We ran DFT (r2SCAN) on Ti4VIr5 (Pmmm) and found that its conventional cell volume is 292.2 Å³ and its number of formula units Z is 2.

When WAl3 (P4/mmm) is calculated with HISS, the conventional cell volume is 62.10 Å³ and the number of formula units Z is 1.